{"formula": "monoclinic ReSbO₂F₈", "sg": "P2₁/c, no. 14", "case": "Sb-121 Moessbauer spectrometry", "xc": "r2SCAN+rVV10", "mean IS (vs. InSb) [mm/s]": 9.59}
{"formula": "tetragonal Ba₂Pd₃AuSb₄", "sg": "P-4m2, no. 115", "case": "Sb-121 Moessbauer spectrometry", "xc": "r2SCAN+rVV10", "mean IS (vs. InSb) [mm/s]": 0.03}